DFT results

Formula	Symmetry	Theory	Remark	Result
Cd3Mn2SeTe4	I-4m2	r2SCAN+rVV10	not the ground state	conventional cell volume 639.0 Å³; number of atoms in the cell 20; volume per atom 31.95 Å³
SrSe2	I4/mmm	MACE-MPA-0 (machine-learned potential)	-	conventional cell volume 190.8 Å³; number of formula units Z 2